First-principles data

- scolecite (CaAl2Si3O10·3H2O): r²SCAN conventional cell volume (100 atoms) 1140 Å³